First-principles data

crystal & space group & theory & result \\
\hline
monoclinic Ga4SnO8 & C2/m, #12 & r²SCAN & elastic modulus c46 -14.4 GPa \\
monoclinic BaMgB2O5 & P21/c, #14 & r²SCAN & elastic modulus c11 76.4 GPa; elastic modulus c12 44.3 GPa; elastic modulus c13 49.1 GPa; elastic modulus c22 179 GPa; elastic modulus c23 54.1 GPa; elastic modulus c33 178 GPa \\
triclinic C15H23NO5 & P1, #1 & r2SCAN+rVV10 & elastic modulus c11 26.7 GPa; elastic modulus c12 11.4 GPa; elastic modulus c13 9.4 GPa; elastic modulus c22 22.1 GPa; elastic modulus c23 10.6 GPa; elastic modulus c33 21.8 GPa \\
monoclinic Sc8MnZn2 & C2/m, #12 & r²SCAN & elastic modulus c44 47.3 GPa; elastic modulus c55 13.9 GPa; elastic modulus c66 45.6 GPa; elastic modulus c15 -1.2 GPa; elastic modulus c25 -1.3 GPa; elastic modulus c35 3.1 GPa \\